| compound | symmetry | theory | log moment slope with log volume | hydrostatic bulk modulus [GPa] |
|---|---|---|---|---|
| BaSr3Au2 | C2/m | r2SCAN | -1.05 | 19.3 |
| Ce6Mg23P | Fm-3m | r2SCAN | 0.20 | 39.9 |
| V2CoPt | P4/mmm | r2SCAN | 3.30 | 228 |
| NiPt4Cu3 | I4/mmm | r2SCAN | 0.57 | 218 |
| CaIn(BO3)2 | R-3 | r2SCAN | 0.13 | 106 |
| TiVGe | P4/nmm | r2SCAN | 13.4 | 147 |
| YCrGa5 | P4/mmm | r2SCAN | 0.95 | 75.4 |
| Mn8Ga4CN3 | P-3m1 | r2SCAN | 1.31 | 86.9 |